Calculated properties

Formula & Symmetry & System & Method & Surface energy [J m-2] \\
\hline
barium hexaselenodiphosphate(IV) (Ba$_{2}$P$_{2}$Se$_{6}$) & P2$_{1}$/c & (100) face & r2SCAN+rVV10 & 0.33 \\